Calculated properties

Boltzmann equation in r2SCAN run on KP3 (P1, triclinic), temperature: 300 finished: average relative linewidth ⟨Γ/ω⟩ at 300 K from the r2SCAN phonon Boltzmann equation = 9.66 %
DFT-r2SCAN run on D03 triiron aluminide, Al 2p core-level photoemission, reference: aluminium, in space group 225 finished: E_B referred to the Fermi level = 71.79 eV, BE shift = -0.91 eV, initial-state contribution to the binding energy shift = -1.24 eV, core-level shift due to final-state effects = 0.33 eV
r2SCAN+rVV10 with HSE06 band edges run on Pm-3m ScPt(110) on Fm-3m HgF2(110) (remark: this method failed a lab check: a barrier's change between two metals on one substrate) finished: barrier height Φ_Bn = -0.195 eV, barrier height Φ_Bp = 2.68 eV
r2SCAN+U run on orthorhombic Ruddlesden–Popper La4310 (Cmce, orthorhombic), neutral O-site vacancy (V_{O}), Wyckoff site 8f, x = 0, y = 0.07, z = 0.94, O-rich chemical potential finished: unrelaxed defect formation energy = 3.32 eV, ΔM_net = 2 μ_B
DFT-r2SCAN run on Sc3PtGa3 (C2/m) finished: bare conduction-electron plasma energy E_p = 2.92 eV, smallest eigenvalue of the unscreened plasma frequency tensor = 1.96 eV, energy of the lowest-lying plasmon = 14.18 eV, localised surface plasmon Q factor (−ε_1/ε_2) for 633 nm light = 0.16, opaque-surface solar absorptance α_sol = 45 %, luminous transmittance T_lum for a 10 nm thin film = 32 %
DFT-r2SCAN run on InIrPdSc (F-43m, cubic) finished: average Bader volume of Sc = 9.9 Å^3, average Bader volume of Ir = 23.5 Å^3, average Bader volume of Pd = 18.9 Å^3, average Bader volume of In = 15.7 Å^3
r2SCAN+rVV10 run on ordered Cd0.75Zn0.25Te (I-42m, tetragonal), (102) facet, Te termination above Cd3ZnTe2 finished: tensile surface stress τ averaged over in-plane directions = 0.3 N/m
r2SCAN+rVV10 run on Cl8KScSr2 (P2/m, monoclinic) finished: effective hole mass 20° away from the [10−1] direction = 2.6 m_e, effective hole mass 17° away from the [101] direction = 24 m_e